Computed values

K2CuP3S9 (space group P2_1/c, no. 14) | r²SCAN+rVV10 | 11 component of the elastic stiffness tensor in Voigt notation: 54.7 GPa | 12 component of the elastic stiffness tensor in Voigt notation: 8.9 GPa | 13 component of the elastic stiffness tensor in Voigt notation: 12.4 GPa | 22 component of the elastic stiffness tensor in Voigt notation: 25.5 GPa | 23 component of the elastic stiffness tensor in Voigt notation: 10.6 GPa | 33 component of the elastic stiffness tensor in Voigt notation: 31.6 GPa